DFT results

| Crystal | Space group | Method | Remark | Result |
|---|---|---|---|---|
| amorphous As18Se82 | - | r2SCAN+rVV10 | a learned potential made the glass; its conductivities tend to be high | k_min(300 K) in the Cahill-Pohl model 0.24 W m-1 K-1; Cahill–Pohl κ_min in the high-temperature limit 0.24 W m-1 K-1; compressional wave velocity 2.03 km/s; shear wave speed 1.07 km/s |
| InGeTaO6 | P-31c, trigonal | DFT-r2SCAN | - | bulk modulus K 187 GPa |
| Pd6CrV2 | Fmmm, orthorhombic | DFT-r2SCAN | - | V 3d orbital occupancy per atom 3.7; band center ε_3d − E_F of occupied V states -1.72 eV; Cr 3d orbital occupancy per atom 4.9; band center ε_3d − E_F of occupied Cr states -1.91 eV; Pd 4d orbital occupancy per atom 9.3; band center ε_4d − E_F of occupied Pd states -3.17 eV |
| Zn3Pd3Mg2 | Pmmm, orthorhombic | DFT-r2SCAN | - | N(E_F) 0.32 per eV per atom |